* Ga2Se2Te [R3m]: rev-vdW-DF2 unit-cell volume (hexagonal axes, Z = 3) 362.8 Å³, volume per atom 24.19 Å³